Simulation summary

compound; space group; case; method; remark; result
SrAlGeF; P4/nmm; holes in the valence band; HSE06+SOC; -; "maximum S²σ/τ at 300 K 21 ×10¹⁰ W/(m K² s); maximum S²σ/τ at 600 K 36 ×10¹⁰ W/(m K² s); maximum S²σ/τ at 900 K 54 ×10¹⁰ W/(m K² s)"
Sn/CdZnTe₂(001) contact; -; -; DFT (r2SCAN); -; areal energy density of the interface 0.40 J/m²
amorphous Sb14Si10Te61Se15; -; -; r2SCAN+rVV10; "a learned potential made the glass; this method failed its lab check; its conductivities tend to be low"; "100 K thermal conductivity by the Allen-Feldman (AF) method 0.125 W/m-K; 150 K thermal conductivity by the Allen-Feldman (AF) method 0.129 W/m-K; 200 K thermal conductivity by the Allen-Feldman (AF) method 0.131 W/m-K; 250 K thermal conductivity by the Allen-Feldman (AF) method 0.131 W/m-K; 400 K thermal conductivity by the Allen-Feldman (AF) method 0.132 W/m-K; 500 K thermal conductivity by the Allen-Feldman (AF) method 0.132 W/m-K"
CdSiAsP; I212121; P vacancy, in the growth that favours it most; r2SCAN with HSE06 band edges; further charges may be stable; "formation energy E_f of the defect with charge +3 for a Fermi level at the top of the valence band 1.46 eV; formation energy E_f of the defect with charge +2 for a Fermi level at the top of the valence band 1.64 eV; formation energy E_f of the defect with charge +1 for a Fermi level at the top of the valence band 1.77 eV; formation energy E_f of the defect with charge 0 for a Fermi level at the top of the valence band 2.35 eV; formation energy E_f of the defect with charge -1 for a Fermi level at the top of the valence band 3.16 eV; formation energy E_f of the defect with charge -2 for a Fermi level at the top of the valence band 4.74 eV"
magnesium metasilicate; Pbca; evaluated at temperature T = 600 K; DFT (r2SCAN); -; "median mean free path Λ of thermal energy carriers 11 nm; median group velocity vg of the heat carriers 4.2 km/s; thermal-conductivity-weighted median phonon lifetime 2.5 ps"
Al₅PBi₂Sb₂; R3m; -; DFT (r2SCAN); -; formation energy per atom -0.19 eV per atom
Sc₂SnS₄; C2/m; -; r2SCAN+SOC; -; formation energy per atom -1.67 eV per atom
thiospinel CuTi₂S₄; Fd3̄m; -; DFT (r2SCAN); -; "site magnetic moment (max.) 0.31 μB; saturation magnetization 0.07 T; magnitude of the spin polarisation of the Fermi-level density of states 55 %; energetic preference for ferromagnetism over the lowest-lying alternative ordering 7 meV per magnetic atom"